According to r2SCAN, the amorphous P0.6Zr0.4O2.3/4H-SiC interface (remark: a learned potential made the glass) has a gate insulator density ρ_ins of 3.006 g/cm^3 and an ε_inf (insulator) of 2.720.

At the r2SCAN level, amorphous Hf0.8La0.2O1.9 on GaN (remark: a learned potential made the glass) shows a gate insulator density ρ_ins of 8.18 g/cm^3 and an ε_inf (insulator) of 4.01.

According to r2SCAN, the amorphous Mg0.6Al0.4O1.2/InGaP2 interface (remark: a learned potential made the glass; this method failed its lab check) has a gate insulator density ρ_ins of 2.823 g/cm^3 and an ε_inf (insulator) of 2.707.